Simulation summary

Formula  Symmetry  Functional  Conduction band edge slope dE_c/dT at 300 K with fixed lattice parameters [meV/K]  Fixed-lattice zero-point renormalisation of the conduction band edge [meV]  Electron–phonon renormalisation of the conduction band minimum at 300 K with fixed lattice parameters [meV]
InAl3P4  P-43m  DFT (r2SCAN)  -0.17  -42  -75